## ZrTcO4 (space group P-421m)
r2SCAN results
unit cell volume: 143.6 Å³
number of atoms in the cell: 12
volume per atom: 11.97 Å³